Computed values

r²SCAN+rVV10 gives CoF2 in P-3m1 a mass density of 4.55 g/cm^3, an energy relative to competing phases of 95 meV per atom and an E_coh per atom of 4.42 eV/atom. When CoF2 (P42/mnm) is measured, the density is 4.43 g/cm³ and the cohesive energy is 4.37 eV per atom (heats of formation).

r²SCAN+rVV10 gives K2ZnGeS4 in No. 82 an enthalpy of formation of -1.05 eV/atom.

HSE06 hybrid DFT gives tellurium disulfide in No. 5 a calculated smallest direct band-gap energy E_g,dir of 2.50 eV.

PET-MAD-S 1.6 (machine-learned potential) gives Hf3Zr4N7 in No. 71 an enthalpy of formation of -1.96 eV/atom.

PET-OMat-S+D3(BJ) (machine-learned potential) gives a free-standing 2D crystal of 10H-lead diiodide (layer count 2) a cleaving energy of 0.20 J/m².

r2SCAN meta-GGA gives YScIn2N4 in No. 119 an atomic volume of 12.9 Å^3/atom.

r²SCAN+U gives Li3CuFe2O6 in C2/m an enthalpy of formation of -1.72 eV/atom.

r²SCAN+rVV10 predicts that AgScSe2 in No. 156 has a mass density of 5.50 g/cm^3, an energy relative to competing phases of 38 meV per atom and an E_coh per atom of 4.44 eV/atom. Experimentally, AgScSe2 (orthorhombic, AgErSe2 type, P212121) has a density of 5.33 g/cm³ (X-ray density).

r²SCAN+rVV10 gives NiS4 in No. 2 an enthalpy of formation of -0.10 eV/atom.

HSE06, on the structure from r²SCAN, of the electrons alone, at long wavelengths predicts that CaLaO(BO3) in No. 25 has a HSE06-calculated refractive-index anisotropy Δn of 0.121 and a HSE06 refractive index of 1.781.

r2SCAN meta-GGA predicts that MnOs in No. 51 has a mass density of 15.15 g/cm^3, an E_coh per atom of 5.73 eV/atom and a density of states at the Fermi energy of 0.66 per eV per atom.

PBE0 predicts that In2AlP3 in No. 156 has a calculated bandgap energy of 2.70 eV.

linear response in PBEsol predicts that Mg2Cu3Zn in No. 166 has a λ_ep of 0.24.

HSE06+D3 gives AgZrIO6 in No. 149 a calculated smallest direct band-gap energy E_g,dir of 2.96 eV and a mass density of 5.64 g/cm^3.

PBE+D3(BJ) gives a free-standing 2D crystal of BiSbI6 in No. 146 (layer count 2) a cleaving energy of 0.22 J/m².

RPBE predicts that BiSbTe in No. 156 (compare: elements) has a GGA-RPBE atomic volume of 45.61 Å^3/atom and a RPBE formation energy of -0.132 eV/atom.

HSE06+D3 gives Mg2In2Te2Se3 in No. 5 an atomic volume of 29.1 Å^3/atom.

HSE06 hybrid DFT predicts that LaThN2Br in No. 10 has a calculated smallest direct band-gap energy E_g,dir of 2.50 eV.

HSE06 hybrid DFT predicts that NaLu2HF6 in I-4 has a calculated smallest direct band-gap energy E_g,dir of 5.50 eV, a mass density of 6.64 g/cm^3 and an energy relative to competing phases of 72 meV per atom.

PBE0@PBE predicts that ordered Rb0.5K0.5Cl in No. 123 has a calculated bandgap energy of 7.15 eV.

PET-OMat, anharmonic (SCPH), static frequency at 300 K, on a structure that the potential relaxed and DFT didn't predicts that LaAuSn in No. 186 (temperature: 300) has a static SCPH frequency of the lowest zone-center optical mode at room temperature using an MLIP of 23 cm⁻¹.

r²SCAN, from the Fermi surface predicts that TaNbS in No. 129 has a ⟨ω_p⟩ of 3.23 eV.

DFT (PBEsol) gives BaZnSb8 in No. 129 an atomic volume of 28.8 Å^3/atom.

r²SCAN+U predicts that PbFeF7 in No. 4 has a magnetization M of 0.00 μB/atom.